Computed values

Al17BeFe9 (I4mm, No. 107) by r²SCAN+DMFT at 600 K with a fixed double counting, paramagnetic → gap in the paramagnetic DMFT spectral function 0.0 eV, maximum root-mean-square z component of the instantaneous local moment in DMFT 2.27 Bohr magnetons, local magnetic moment at long times in dynamical mean-field theory 1.90 Bohr magnetons
Al2CS (P-4m2, No. 115), n-type conduction by r²SCAN with spin–orbit coupling (remark: The undoped crystal's own electrons and holes change the coefficient by 10 μV/K or more up to 10¹⁸ per cm³ at 900 K, and the second set's often at heavier doping and lower temperature too. Those values hang on the gap, and on giving electrons and holes the same relaxation time. r2SCAN usually makes a gap too narrow. HSE06 gives these bands a gap of 1.18 eV) → Seebeck coefficient α for a doping density of 1e+18/cm³ at room temperature -329 uV/K, Seebeck coefficient α for a doping density of 1e+19/cm³ at room temperature -148 uV/K, Seebeck coefficient α for a doping density of 1e+20/cm³ at room temperature -40 uV/K
IrMg2Si2 (P4/mbm, No. 127) by r2SCAN meta-GGA → width of the hyperbolic frequency range 0.00 eV, mean ε2 over 800–2500 nm (interband only, no Drude term) 8.5
Ba3Ga4Rh4 (I-43m, No. 217) by r2SCAN meta-GGA → ε1 at 633 nm -4.8, dielectric loss factor ε″ at 633 nm wavelength 12
GdZnAl (P63/mmc) by r2SCAN meta-GGA → main component Vzz of the EFG tensor at Gd -6.29 ×10²¹ V/m², quadrupole asymmetry parameter for gadolinium 0.00, size of the Gd NMR quadrupolar coupling CQ 193 MHz, max. NQR freq. (Gd) 96.6 MHz, main component Vzz of the EFG tensor at Zn 6.05 ×10²¹ V/m², quadrupole asymmetry parameter for zinc 0.00
Sr3B2Se6 (C2/c) by r²SCAN+rVV10 shifted to the HSE06 gap → theoretical absorption threshold measured from the band-gap energy 0.81 eV, absorption threshold for vertical transitions at α = 10 μm⁻¹ 3.97 eV, α_dir(589 nm) 0.00 per μm, limiting efficiency of a 0.5-micrometre-thick solar cell based on the direct absorption spectrum 1.9 %
Ba3Mg7Al2 (R-3m) by r2SCAN meta-GGA → bulk resistivity times mean free path along the axis where the product is largest 26.8 ×10⁻¹⁶ Ω m²
CuAu-ordered GaAlN2 (P-4m2), at 2.5 GPa by r2SCAN meta-GGA → mean atomic volume 11 Å^3/atom
CeGePd2 (Pnma, No. 62) by r2SCAN meta-GGA → saturation magnetization 0.16 T, spin polarization P at the Fermi energy 37 %
SiY2 (Cmcm, No. 63) by r2SCAN meta-GGA → ΔHf -0.6 eV atom⁻¹
AlGeN2Sc4 (P-6m2, No. 187) by r2SCAN meta-GGA → size of the Ge NMR quadrupolar coupling CQ 113 MHz, max. NQR freq. (Ge) 18.9 MHz, main component Vzz of the EFG tensor at N 0.34 ×10²¹ V/m², quadrupole asymmetry parameter for nitrogen 0.00, size of the N NMR quadrupolar coupling CQ 0.168 MHz, max. NQR freq. (N) 0.126 MHz
Al4O11Y4 (Pm, No. 6), neutral point defect Va_{Al} (5-fold site), 38-atom host supercell, chemical potentials taken from the elemental phases by r2SCAN meta-GGA → formation energy E_f 2.6 eV